Computed values

* orthorhombic YBO2Te [Cmc2_1]: r2SCAN C44 36.5 GPa, C55 15.2 GPa, C66 1.6 GPa
* monoclinic Rh4IrPt3 [C2/m]: r2SCAN C44 165 GPa, C55 126 GPa, C66 167 GPa, C15 -24.5 GPa, C25 1.4 GPa, C35 23.9 GPa
* monoclinic SrCuNiF6 [C2]: r²SCAN+U C11 107 GPa, C12 55.8 GPa, C13 58.0 GPa, C22 119 GPa, C23 56.6 GPa, C33 86.8 GPa
* orthorhombic SrAg4Ga [Cmmm]: r2SCAN C44 23.5 GPa, C55 30.2 GPa, C66 22.5 GPa
* monoclinic Cu3GeSeS3 [Cm]: r2SCAN C46 -0.1 GPa
* orthorhombic Y3GeS2 [Immm]: r2SCAN C11 157 GPa, C12 26.1 GPa, C13 68.7 GPa, C22 211 GPa, C23 25.2 GPa, C33 153 GPa
* Mn4Pd5Ag [Pmmm]: r2SCAN C44 96.4 GPa, C55 57.0 GPa, C66 95.5 GPa
* hexagonal ScPt2In [P6_3/mmc]: r2SCAN C11 212 GPa, C12 114 GPa, C13 116 GPa, C33 226 GPa, C44 12.4 GPa
* hexagonal Y3RhGa5 [P-62m]: r2SCAN C11 159 GPa, C12 48.6 GPa, C13 63.4 GPa, C33 177 GPa, C44 81.3 GPa
* orthorhombic ScMoAl [Imma]: r2SCAN C11 257 GPa, C12 65.0 GPa, C13 99.6 GPa, C22 209 GPa, C23 93.8 GPa, C33 204 GPa
* monoclinic Cu2CdGeSe3S [Cm]: r2SCAN C11 110 GPa, C12 37.1 GPa, C13 56.3 GPa, C22 115 GPa, C23 55.5 GPa, C33 83.4 GPa
* La2AgAu4Al3 [P-4m2]: r2SCAN C11 125 GPa, C12 73.4 GPa, C13 90.2 GPa, C33 128 GPa, C44 25.1 GPa, C66 13.6 GPa
* monoclinic Sc2Mn2Sn2C [C2/m]: r2SCAN C11 109 GPa, C12 52.0 GPa, C13 40.8 GPa, C22 153 GPa, C23 64.4 GPa, C33 157 GPa
* rhombohedral CaLa2HfO6 [R3]: r2SCAN C15 6.5 GPa
* monoclinic LaY2Ni4Ga2 [C2/m]: r2SCAN C11 128 GPa, C12 70.3 GPa, C13 77.5 GPa, C22 167 GPa, C23 79.7 GPa, C33 143 GPa
* triclinic MgSnF4 [P-1]: r2SCAN C11 83.0 GPa, C12 24.6 GPa, C13 18.1 GPa, C22 90.3 GPa, C23 15.7 GPa, C33 68.1 GPa
* monoclinic RbC3O3 [C2/m]: r2SCAN C46 -4.6 GPa
* triclinic MnC12N4H8Se2Cl2 [P-1]: r²SCAN+rVV10 C44 12.6 GPa, C55 4.4 GPa, C66 6.8 GPa, C14 -0.6 GPa, C15 0.3 GPa, C16 0.5 GPa
* tetragonal TiNbCu2Si4 [P4mm]: r2SCAN C11 288 GPa, C12 117 GPa, C13 94.3 GPa, C33 241 GPa, C44 132 GPa, C66 143 GPa
* triclinic Ba3Al4O9 [P-1]: r2SCAN C44 34.2 GPa, C55 33.1 GPa, C66 26.8 GPa, C14 -2.1 GPa, C15 -5.8 GPa, C16 3.2 GPa
* orthorhombic Gd2Ti2O7 [Cmc2_1]: r²SCAN and HSE06 C11 293 GPa, C12 119 GPa, C13 172 GPa, C22 227 GPa, C23 86.2 GPa, C33 184 GPa
* monoclinic SrCuCrSe3 [P2_1/m]: r2SCAN C46 -1.0 GPa
* NiRh4Pt4 [I4/mmm]: r2SCAN C11 417 GPa, C12 135 GPa, C13 197 GPa, C33 365 GPa, C44 135 GPa, C66 88.3 GPa
* monoclinic La2CoSnO6 [P2_1/c]: r²SCAN+U C44 84.3 GPa, C55 67.0 GPa, C66 58.7 GPa, C15 1.2 GPa, C25 -1.9 GPa, C35 -0.2 GPa
* monoclinic NiCoP2O7 [C2]: r²SCAN+U C46 -3.8 GPa
* Ni2CuSn [Fm-3m]: r2SCAN C11 171 GPa, C12 170 GPa, C44 98.4 GPa
* monoclinic Sc6Sb5Te [C2/m]: r²SCAN+rVV10 C46 19.4 GPa
* monoclinic CsCu2IBrCl [P2_1/m]: r²SCAN+rVV10 C11 26.6 GPa, C12 16.4 GPa, C13 13.3 GPa, C22 31.0 GPa, C23 18.0 GPa, C33 24.9 GPa
* orthorhombic Zr2Ir3Si5 [Ibam]: r2SCAN C44 96.1 GPa, C55 48.1 GPa, C66 91.8 GPa
* rhombohedral La3MoO6 [R-3]: r²SCAN+U C11 216 GPa, C12 105 GPa, C13 108 GPa, C33 117 GPa, C44 39.3 GPa, C14 -0.7 GPa
* monoclinic CuWO3F2 [P2_1/m]: r2SCAN C46 -11.8 GPa
* monoclinic CeRuSn [C2/m]: r2SCAN C11 116 GPa, C12 58.1 GPa, C13 54.1 GPa, C22 143 GPa, C23 59.8 GPa, C33 199 GPa